First-principles data

Formula, Symmetry, System, Theory, Remark, Result
monoclinic ammonium metaarsenite, No. 14, n-type carriers, HSE06 + spin-orbit coupling, -, Seebeck coefficient S at T = 300 K and doping concentration 1e+18 cm⁻³ -624 μV K⁻¹; Seebeck coefficient S at T = 300 K and doping concentration 1e+19 cm⁻³ -426 μV K⁻¹; Seebeck coefficient S at T = 300 K and doping concentration 1e+20 cm⁻³ -234 μV K⁻¹; Seebeck coefficient S at T = 300 K and doping concentration 1e+21 cm⁻³ -82 μV K⁻¹
rhombohedral BaNi2(AsO4)2, No. 148, at 600 K, r2SCAN+U, -, cutoff frequency for 50% of the phonon heat transport 58 1/cm; cutoff frequency for 90% of the phonon heat transport 209 1/cm
cubic HfNi4Zn, No. 216, -, DFT (r2SCAN), -, B0 194 GPa
hexagonal W3MoTe2Se6, No. 187, at 600 K, r2SCAN+rVV10, -, median group velocity of heat-carrying phonons along the direction of lowest thermal conductivity 1.3 km/s; median lifetime of the phonons responsible for heat conduction along the hardest heat-flow direction 77 ps
orthorhombic Ta5Nb, No. 65, -, DFT (r2SCAN), -, Re(ε) at 633 nm -4.0; ε2 at 633 nm 7.2
orthorhombic KZrVF7, No. 52, -, Boltzmann equation in r2SCAN+U, without scattering by spins, "κ_lat anisotropy (most conductive over least conductive direction) at T = 300 K calculated with r2SCAN+U 1.31; lowest directional κL at 300 K (r²SCAN+U) 0.95 W/(m K); r2SCAN+U BTE lattice thermal conductivity κ_lat at 300 K, averaged over x, y and z 1.11 W/(m K)"
cubic NdTl3, No. 221, -, DFT (r2SCAN), -, unscreened plasma frequency 6.0 eV; square root of the mean-square Fermi velocity 0.89 ×10⁶ m/s; N(EF) for both spins 0.48 per eV per atom; total e–ph coupling constant 0.57; electron–phonon transport coupling constant λtr 0.58; energy below which phonons contribute 50% of the transport coupling constant λtr 7.2 meV
Cd2MgS3, P63mc, -, DFT (PBEsol), -, "lowest optical-branch frequency at the BZ center (negative for an imaginary mode) 26.68 1/cm; κl,avg (300 K) 9.801 W/(m K); phonon thermal conductivity perpendicular to the c-axis at 300 K 11.21 W/(m K); phonon thermal conductivity along the c-axis at 300 K 6.974 W/(m K); κl,avg (300 K, no isotope scattering) 10.14 W/(m K)"
monoclinic Li3Np2PuSe6, No. 12, -, r2SCAN shifted to the HSE06 gap, -, "calculated E_onset − Eg 0.38 eV; absorption threshold for vertical transitions at α = 10 μm⁻¹ 1.80 eV; α at 589 nm (direct transitions only) 15 per μm; ideal solar cell efficiency η (thickness L = 0.5 μm, direct absorption) 21.8 %"
4H-silicon carbide, -, -1% biaxial strain in the (11-20) plane, PET-OMAD-S (machine-learned potential), -, strain energy per atom 3.470 meV atom⁻¹; half-trace of the in-plane stress tensor (compression negative) -5.427 GPa
rhombohedral MgAu4Zn2Sn, No. 166, -, DFT (r2SCAN), -, CIELAB lightness L* 92; a* 1; color parameter b* 1; colour coordinate C* (CIELAB) 1
hexagonal AcPdSb, No. 194, -, r2SCAN+rVV10, -, "resistivity × MFP, worst axis 325 ×10⁻¹⁶ Ω m²"
monoclinic RbAgCuF6, No. 5, -, DFT (r2SCAN), -, convex hull distance ΔE_hull 44 meV atom⁻¹; cohesive energy 3.30 eV/atom; density ρ 3.90 g/cc
trigonal RbLiPbCl6, No. 149, -, r2SCAN+rVV10, -, convex hull distance ΔE_hull 51 meV atom⁻¹; cohesive energy 3.00 eV/atom; density ρ 3.15 g/cc; formation energy per atom including spin-orbit coupling -1.481 eV/atom
monoclinic HfZr4Se10, No. 12, "2D sheet, 1 layer", r2SCAN+D3(BJ)-ATM, -, cleavage energy Ecl 0.28 J/m^2
R32 Ni3S2(01-12) on I4/mmm Bi2O2Se(103), -, -, r2SCAN+rVV10, -, minimum atom–atom distance between film and substrate 1.84 Å
MgCu2SiTe3Se, Cm, -, MS0, -, atomic volume 25.9 Å³/atom
non-crystalline Ta2O5, -, "point defect Gd(Ta), mean over sites", hybrid DFT (HSE06), this method failed its lab check; a learned potential made the glass, (-/0) thermodynamic transition level above the valence band edge 2.28 eV; (-/0) thermodynamic transition level below the conduction band edge 2.61 eV; (2-/-) thermodynamic transition level above the valence band edge 1.54 eV; (2-/-) thermodynamic transition level below the conduction band edge 3.34 eV; (2-/0) thermodynamic transition level above the valence band edge 1.91 eV; (2-/0) thermodynamic transition level below the conduction band edge 2.97 eV
La4AgCu6S10, P-1, -, DFT (r2SCAN), -, Drude plasma frequency 1.05 eV; rms Fermi velocity ⟨v_F²⟩^(1/2) 1.33 ×10⁵ m/s; ρ·λ 63.6 ×10⁻¹⁶ Ω m²; lowest plasma frequency ωp 0.89 eV; plasma frequency along the direction where it is highest 1.22 eV; product of resistivity and electron mean free path along the most favourable axis 47.9 ×10⁻¹⁶ Ω m²
CoPtGe2, Pmc21, -, DFT (r2SCAN), -, CIELAB lightness L* 78; a* 0.00; color parameter b* 4; colour coordinate C* (CIELAB) 4
orthorhombic Hf2TiAl, No. 51, -, DFT (r2SCAN), -, Ti-site Vzz 1.55 ×10²¹ V/m²; quadrupole asymmetry parameter for titanium 0.75; Ti quadrupolar coupling constant CQ (absolute value) 9.26 MHz; maximum titanium nuclear quadrupole resonance (NQR) frequency 1.87 MHz; Al-site Vzz 1.92 ×10²¹ V/m²; quadrupole asymmetry parameter for aluminum 0.39
rhombohedral Li2MnGe3O8, No. 166, -, r2SCAN+U, -, Li-site Vzz 0.078 ×10²¹ V/m²; quadrupole asymmetry parameter for lithium 0.00; Li quadrupolar coupling constant CQ (absolute value) 0.075 MHz; maximum lithium nuclear quadrupole resonance (NQR) frequency 0.038 MHz; Mn-site Vzz -5.65 ×10²¹ V/m²; quadrupole asymmetry parameter for manganese 0.00
alpha-Ta2C, P-3m1, (0001) surface, "BEEF-vdW, on RPBE's structures", -, "ΔE_ads of O* (DFT, BEEF-vdW) -2.71 eV"
rhombohedral PbHg2TeO6, No. 148, -, DFT (r2SCAN), -, convex hull distance ΔE_hull 42 meV atom⁻¹; cohesive energy 3.16 eV/atom; density ρ 9.53 g/cc; formation energy per atom including spin-orbit coupling -0.810 eV/atom
Ni5Al6O14, P-1, -, DFT (r2SCAN), the magnetic order is undecided, largest local moment 1.64 Bohr magnetons; magnetisation μ0M 0.10 T; E(lowest non-FM order) − E(FM) -93 meV per magnetic atom
"AlGaAs2(112) [zincblende (110)] grown on Ge(110), fit 2", -, -, r2SCAN+rVV10, -, interfacial work of separation 2.11 J/m^2; minimum atom–atom distance between film and substrate 2.44 Å; potential step due to the interface dipole -0.217 eV
Rb3AcNp2O9, P-3m1, -, hybrid DFT (HSE06), -, calculated min. direct gap 3.61 eV
tetragonal Sr2MnO2Cl2, No. 139, -, hybrid DFT (HSE06), -, calculated energy gap 1.41 eV
rhombohedral Sr3NiRhO6, No. 167, -, r2SCAN+U, -, modulus of elasticity in shear 58.2 GPa; elastic modulus (E) 150 GPa; Poisson ratio (ν) 0.29; density ρ 5.88 g/cc; bulk modulus −V(∂P/∂V) 120 GPa; universal elastic anisotropy index 0.29
trigonal Ir4S3OCl4, No. 156, -, rVV10, -, single-crystal elastic constant C33 35.41 GPa; single-crystal elastic constant C44 10.96 GPa; largest normal-mode wavenumber at the simulation cell's Brillouin-zone center 456.8 1/cm; Voigt-Reuss-Hill Poisson ratio ν_VRH 0.288
orthorhombic Sr2LaSi4, No. 71, -, DFT (r2SCAN), -, total magnetic moment per atom 0.00 μB/atom
cubic Y3GaN, No. 221, -, DFT (r2SCAN), -, modulus of elasticity in shear 71 GPa; elastic modulus (E) 171 GPa